DFT results

Within r²SCAN, trigonal TiMoP2 [P-3m1] is found to have a calculated band gap of 0.00 eV. Within HSE06, Ti5Si2C3 MAX phase is found to have a calculated band gap of 0.00 eV.